DFT results

Compound & Symmetry & Theory & Remark & Result \\
\hline
PbMgCdO₄ (lead magnesium cadmium oxide) & No. 91 & r2SCAN+rVV10 & - & net moment per formula unit 0.00 μB \\
ferberite (WFeO₄) & No. 13 & DFT (r2SCAN) & in its own antiferromagnetic order & net magnetic moment 0.00 μB per formula unit \\
K2LiCrF6 & Fm-3m & r2SCAN+U & the magnetic order is undecided & total magnetization 0.00 μB per formula unit \\
NaOsO₃ (sodium osmium oxide) & No. 148 & DFT (r2SCAN) & - & total spin moment 0.00 μB/formula unit \\
CuMnBr₄ (copper manganese bromide) & No. 10 & r2SCAN+U & the magnetic order is undecided & total magnetic moment 0.00 μB per formula unit \\
Sc5Pt9ZnSn4 & I-4 & DFT (r2SCAN) & - & magnetic moment 0.00 μB/formula unit \\
Sm-Ag-Zn compound SmAg₂Zn & No. 166 & DFT (PBEsol) & another spin order may be lower & total spin moment 5.99 μB per formula unit \\
Ac2Pa2O7 & Fd-3m & DFT (r2SCAN) & - & net moment 0.00 μB/formula unit \\
Rh-Zn compound Rh₃Zn & No. 221 & DFT (PBE) & - & magnetic moment 0.00 μB/formula unit \\
YGa & Cmcm & DFT (r2SCAN) & - & magnetic moment per formula unit 0.3 μB \\
CrRh3As4 & Pm & DFT (r2SCAN) & - & net magnetic moment 0.00 μB/formula unit \\
Hf2Ta2C3 & R-3m & DFT (r2SCAN) & - & magnetic moment per formula unit 0.00 μB \\
AgCoRhF6 & P312 & DFT-LDA & - & total spin moment 3.00 μB/formula unit \\
V₂O₅ (vanadium oxide) & No. 5 & hybrid DFT (HSE06) & - & total magnetic moment 0.00 μB per formula unit \\
Na₂OsNbO₆ (sodium osmium niobium oxide) & No. 14 & hybrid DFT (HSE06) & - & magnetic moment per formula unit 0.00 μB \\
Co-Fe-Ni compound Co₂FeNi & No. 25 & BEEF-vdW & another spin order may be lower & total magnetic moment 6.38 μB per formula unit \\
Li₂CuFeO₄ (lithium copper iron oxide) & No. 119 & r2SCAN+U & - & net magnetic moment 0.00 μB per formula unit \\
RuOF₂ & No. 29 & r2SCAN+rVV10 & - & magnetic moment 0.00 μB/formula unit \\
Co₂TiO₅ (cobalt titanium oxide) & No. 63 & PBE+U & - & net moment 0.00 μB/formula unit \\
Pa-W compound PaW₂ & No. 227 & DFT (r2SCAN) & - & net magnetic moment 0.00 μB/formula unit \\
PdErAsP & No. 129 & DFT (r2SCAN) & another spin order may be lower & total spin moment 2.62 μB per formula unit \\
RbBa3O3 & I4/mmm & DFT (r2SCAN) & - & total magnetization 0.00 μB per formula unit \\
ZrN (zirconium nitride) & No. 194 & hybrid DFT (HSE06) & - & magnetic moment 0.00 μB/formula unit \\
MgMn4S6 & R-3 & TPSS & another spin order may be lower & magnetic moment 1.83 μB per formula unit \\